Calculated properties

Mg2RhIn5 in Cmcm / DFT (r2SCAN) / E_hull: 47 meV per atom / crystal binding energy relative to isolated atoms: 2.83 eV per atom / D(E_F): 0.35 per eV per atom / bare Sommerfeld coefficient: 6.64 mJ/(mol K²) / D_calc: 6.84 g/cm³
hexagonal Ti6AgBi2 in P-62m / DFT (r2SCAN) / E_hull: 143 meV per atom / crystal binding energy relative to isolated atoms: 3.99 eV per atom / D(E_F): 0.76 per eV per atom / bare Sommerfeld coefficient: 16.11 mJ/(mol K²) / D_calc: 7.78 g/cm³ / energy of formation including the spin-orbit interaction: -0.016 eV per atom
hexagonal Nb3VS6 in P6322 / DFT (r2SCAN) / heat capacity at constant volume (50 K): 23 J/(mol K) / heat capacity at constant volume (100 K): 88 J/(mol K) / heat capacity at constant volume (200 K): 179 J/(mol K) / heat capacity at constant volume (298 K): 213 J/(mol K) / heat capacity at constant volume (600 K): 240 J/(mol K) / heat capacity at constant volume (1000 K): 246 J/(mol K)
orthorhombic Zr3GaN in Cmcm / DFT (r2SCAN) / E_hull: 0.0 meV per atom / crystal binding energy relative to isolated atoms: 6.13 eV per atom / D(E_F): 0.52 per eV per atom / bare Sommerfeld coefficient: 6.15 mJ/(mol K²) / D_calc: 6.92 g/cm³
tetragonal SrMgAu in P4/nmm / DFT (r2SCAN) / E_hull: 0.0 meV per atom / crystal binding energy relative to isolated atoms: 2.94 eV per atom / D(E_F): 0.65 per eV per atom / bare Sommerfeld coefficient: 4.59 mJ/(mol K²) / D_calc: 6.38 g/cm³ / energy of formation including the spin-orbit interaction: -0.644 eV per atom
monoclinic CoPtB2 in C2/m / PBEsol+DMFT / Sommerfeld coefficient γ: 4.612 mJ/(mol K²)
Ti3In5 in P21/m / DFT (r2SCAN) / E_hull: 170 meV per atom / crystal binding energy relative to isolated atoms: 3.34 eV per atom / D(E_F): 0.54 per eV per atom / bare Sommerfeld coefficient: 10.08 mJ/(mol K²) / D_calc: 7.31 g/cm³
orthorhombic CoPt2Zn8 in Immm / DFT (r2SCAN) / E_hull: 42 meV per atom / crystal binding energy relative to isolated atoms: 2.83 eV per atom / D(E_F): 0.30 per eV per atom / bare Sommerfeld coefficient: 7.7 mJ/(mol K²) / D_calc: 10.44 g/cm³ / energy of formation including the spin-orbit interaction: -0.286 eV per atom
Ti2IrGa in Cmmm / DFT (r2SCAN) / E_hull: 35 meV per atom / crystal binding energy relative to isolated atoms: 5.55 eV per atom / D(E_F): 0.64 per eV per atom / bare Sommerfeld coefficient: 6.04 mJ/(mol K²) / D_calc: 9.82 g/cm³ / energy of formation including the spin-orbit interaction: -0.716 eV per atom
monoclinic Co3Ir2Si5 in C2/m, [100] axis strained uniaxially by -1.6% / PBEsol+DMFT / Sommerfeld coefficient γ: 15.28 mJ/(mol K²)
AuIn5 in C2/m / DFT (r2SCAN) / crystal binding energy relative to isolated atoms: 2.65 eV per atom / D(E_F): 0.43 per eV per atom / bare Sommerfeld coefficient: 6.00 mJ/(mol K²) / D_calc: 8.49 g/cm³ / energy of formation including the spin-orbit interaction: -0.088 eV per atom
tetragonal CaMgSn in P4/nmm / DFT (r2SCAN) / absolute entropy at 298.15 K: 107.07 J/(mol K)
Sc6ZnAl5 in Cmmm / DFT (r2SCAN) / E_hull: 0.0 meV per atom / crystal binding energy relative to isolated atoms: 4.10 eV per atom / D(E_F): 0.41 per eV per atom / bare Sommerfeld coefficient: 11.5 mJ/(mol K²) / D_calc: 3.41 g/cm³
Ta4NbS8 in P63/mmc / DFT (r2SCAN) / E_hull: 0.0 meV per atom / crystal binding energy relative to isolated atoms: 6.04 eV per atom / D(E_F): 0.27 per eV per atom / bare Sommerfeld coefficient: 8.3 mJ/(mol K²) / D_calc: 7.33 g/cm³ / energy of formation including the spin-orbit interaction: -1.275 eV per atom
Tl3Pb2PuTe6 in C2/m / r2SCAN+rVV10 / E_hull: 47 meV per atom / crystal binding energy relative to isolated atoms: 3.23 eV per atom / D(E_F): 0.57 per eV per atom / bare Sommerfeld coefficient: 16.2 mJ/(mol K²) / D_calc: 8.19 g/cm³ / energy of formation including the spin-orbit interaction: -0.519 eV per atom
monoclinic HfTiWSi6 in P2 / PBEsol+DMFT / Sommerfeld coefficient γ: 5.346 mJ/(mol K²)
tetragonal CrRh4IrGa2 in P4/mmm / DFT (r2SCAN) / E_hull: 70 meV per atom / crystal binding energy relative to isolated atoms: 5.15 eV per atom / D(E_F): 0.52 per eV per atom / bare Sommerfeld coefficient: 9.76 mJ/(mol K²) / D_calc: 12.07 g/cm³ / energy of formation including the spin-orbit interaction: -0.395 eV per atom
rhombohedral niobium(IV) telluride (NbTe2) in R3m / r2SCAN+rVV10 / E_hull: 0.0 meV per atom / crystal binding energy relative to isolated atoms: 4.47 eV per atom / D(E_F): 0.41 per eV per atom / bare Sommerfeld coefficient: 2.88 mJ/(mol K²) / D_calc: 6.98 g/cm³ / energy of formation including the spin-orbit interaction: -0.539 eV per atom; vs lab value: NbTe2 (C2/m): Sommerfeld coefficient = 3 mJ/(mol K²); NbTe2 (hexagonal): density = 7.6 g/cm³ (298 K)
tetragonal La5AlSi2 in I4/mcm / DFT (r2SCAN) / E_hull: 8 meV per atom / crystal binding energy relative to isolated atoms: 4.64 eV per atom / D(E_F): 0.70 per eV per atom / bare Sommerfeld coefficient: 13.20 mJ/(mol K²) / D_calc: 5.48 g/cm³
PdCuAu6 in P4/mmm / DFT (r2SCAN) / E_hull: 9 meV per atom / crystal binding energy relative to isolated atoms: 3.62 eV per atom / D(E_F): 0.28 per eV per atom / bare Sommerfeld coefficient: 5.36 mJ/(mol K²) / D_calc: 17.03 g/cm³ / energy of formation including the spin-orbit interaction: -0.066 eV per atom
TiSiC2 in P63mc / PET-OMAD-S (machine-learned potential) / absolute entropy at 298.15 K: 52.52 J/(mol K)
tetragonal RuPdAl2 in P4/mmm / DFT (r2SCAN) / E_hull: 0.0 meV per atom / crystal binding energy relative to isolated atoms: 5.30 eV per atom / D(E_F): 0.19 per eV per atom / bare Sommerfeld coefficient: 1.84 mJ/(mol K²) / D_calc: 7.95 g/cm³
tetragonal BaMg2AuZn in I4mm / DFT (r2SCAN) / E_hull: 39 meV per atom / crystal binding energy relative to isolated atoms: 2.47 eV per atom / D(E_F): 0.69 per eV per atom / bare Sommerfeld coefficient: 8.15 mJ/(mol K²) / D_calc: 5.84 g/cm³ / energy of formation including the spin-orbit interaction: -0.408 eV per atom
tetragonal TiAg8 in I4/mmm / PBEsol+DMFT / Sommerfeld coefficient γ: 28.755 mJ/(mol K²)